Simulation summary

compound  symmetry  system  functional  remark  result
RbRhO₂  R-3m  -  SevenNet-0 (machine-learned potential)  -  lowest zone-center optical phonon frequency (negative if imaginary) 71.98 cm^-1
tetragonal iron hemiboride  -  pressure: 8 GPa  HSE12s  doubtful  lowest zone-center optical phonon frequency (negative if imaginary) -121.1 cm^-1
Zn₃Cu  Pmmm  -  PBEsol  -  lowest zone-center optical phonon frequency (negative if imaginary) 105.7 cm^-1; electron-phonon coupling constant λ 0.392; electronic mean free path at T = 300 K 17.24 nm
NbNi₂Al  P4/mmm  -  PBEsol  -  lowest zone-center optical phonon frequency (negative if imaginary) 165.5 cm^-1